Q: What does PET-OMat-S (machine-learned potential) give for Re3B (Cmcm)?
A: The unit-cell volume is 201.4 Å³ and the number of atoms in the cell is 16.

Task: estimate the r2SCAN result for GaNbTiHf (Cmm2).
Answer: unit-cell volume (Z = 2) 143.1 Å³

Task: estimate the PBE+D3(BJ) result for AlBSb2 (P-6m2).
Answer: unit-cell volume (4 atoms) 116.5 Å³ and volume per atom 29.13 Å³

Task: estimate the r2SCAN+rVV10 result for La2FeC (Immm).
Answer: unit-cell volume 203.3 Å³ and number of formula units Z 2

Q: What does HSE06 give for ordered BeGe0.5Si0.5As2 (Fmm2)?
A: The unit-cell volume is 614.7 Å³, the number of atoms in the cell is 32 and the volume per atom is 19.21 Å³.

Q: What does r2SCAN+D3(BJ)+SOC give for HgAg2GeTe4 (I-4)?
A: The unit-cell volume (Z = 2) is 506.7 Å³.

Task: estimate the rigid-ion Morse (force field) result for Mg3CoO4 (Pm).
Answer: unit-cell volume (8 atoms) 96.33 Å³

Task: estimate the r2SCAN result for AgGaTe2 (silver gallium ditelluride) (P1).
Answer: unit-cell volume (8 atoms) 256.7 Å³

Q: What does rigid-ion Morse (force field) give for ilmenite-type MgSnO3 (R-3)?
A: The unit-cell volume (hexagonal axes) is 343.6 Å³ and the number of formula units Z is 6.

Q: What does PBE give for WN (tungsten mononitride) (P63mc)?
A: The unit-cell volume is 47.74 Å³ and the number of atoms in the cell is 4.

Task: estimate the HSE06 result for Sr3P2O2S6 (C2/m).
Answer: unit-cell volume (Z = 2) 561.6 Å³

Task: estimate the PBEsol result for Cu2Pt6CaSr3 (R3m).
Answer: unit-cell volume (hexagonal axes) 670.6 Å³, number of formula units Z 3 and volume per atom 18.63 Å³

Task: estimate the MS2 result for HoAs (Fm-3m) (remark: doubtful: the cell isn't fully relaxed).
Answer: unit-cell volume (Z = 4) 189.1 Å³

Task: estimate the SevenNet-0 (machine-learned potential) result for Al2CuCo (P4/mmm) (remark: doubtful: it relaxed to a cell whose proportions differ from the given one's by over 8%).
Answer: unit-cell volume (Z = 1) 50.04 Å³

Q: What does r2SCAN give for PbAl5Ba5 (P-6m2)?
A: The unit-cell volume (11 atoms) is 360.6 Å³.

Q: What does r2SCAN give for Cu5Pt6Rh (Immm)?
A: The unit-cell volume is 328.3 Å³, the number of formula units Z is 2 and the volume per atom is 13.68 Å³.

Task: estimate the PBEsol result for CV2 (P-3m1).
Answer: unit-cell volume (3 atoms) 31.71 Å³

Q: What does PBE give for Li2MnF4 (R3m)?
A: The unit-cell volume (hexagonal axes) is 476.3 Å³, the number of atoms in the cell is 42 and the volume per atom is 11.34 Å³.

Task: estimate the r2SCAN result for pyrochlore In2Pt2O7.
Answer: unit-cell volume 997.9 Å³ and number of formula units Z 8

Q: What does SevenNet-0 (machine-learned potential) give for PbCdSi2O7 (C2)?
A: The unit-cell volume is 287.4 Å³ and the number of atoms in the cell is 22.

Task: estimate the MACE-MPA-0 (machine-learned potential) result for HfFeRhIn (F-43m).
Answer: unit-cell volume (16 atoms) 260.9 Å³

Q: What does optPBE-vdW give for Pb4SnSe4Te (R3m)?
A: The unit-cell volume (hexagonal axes) is 931.5 Å³, the number of atoms in the cell is 30 and the volume per atom is 31.05 Å³.

Task: estimate the r2SCAN+rVV10 result for ZrY6CaCON6 (P4/mmm).
Answer: unit-cell volume 228.2 Å³ and number of atoms in the cell 16

Task: estimate the SevenNet-0 (machine-learned potential) result for PdPtFe2 (Cmmm).
Answer: unit-cell volume 110.6 Å³, number of atoms in the cell 8 and volume per atom 13.82 Å³